Simulation summary

Task: estimate the DFT-PBEsol result for GaN (space group R3m) (at 5 GPa).
Answer: static dielectric constant ε<sub>0</sub> 10.1
Measurements on GaN (wurtzite, P63mc) at ambient pressure find a static permittivity of 9.

Q: What does DFT-PBEsol give for ordered Mg<sub>0.25</sub>Cd<sub>0.25</sub>Zn<sub>0.5</sub>S (space group R3m, no. 160)?
A: The static dielectric constant ε<sub>0</sub> is 8.7.

Q: What does r²SCAN and r²SCAN+rVV10 give for CuYBaTe<sub>2</sub>S (space group Cmcm, no. 63)?
A: The static dielectric constant ε<sub>0</sub> is 14.5.

Task: estimate the N12 result for AgAlSiS4 (space group I-4) (+1% biaxial strain in the (001) plane, other dimensions held).
Answer: static dielectric constant ε<sub>0</sub> 7.5

Q: What does DFT-r2SCAN give for Ba2AlNbO6 (space group Fm-3m) (at 6 GPa)?
A: The static dielectric constant ε<sub>0</sub> is 22.6.

Q: What does HSEsol give for AlCdSiAs<sub>3</sub> (space group Cc, no. 9)?
A: The static dielectric constant ε<sub>0</sub> is 11.6.

Task: estimate the DFT-PBEsol result for thortveitite (Sc<sub>2</sub>Si<sub>2</sub>O<sub>7</sub>) (space group C2/m, no. 12) (under uniaxial strain of -0.5% in the [001] direction).
Answer: static dielectric constant ε<sub>0</sub> 10.5

Task: estimate the DFT-PBEsol result for InLaF<sub>6</sub> (space group Fm-3m, no. 225) ((001) plane strained biaxially by +2%).
Answer: static dielectric constant ε<sub>0</sub> 6.5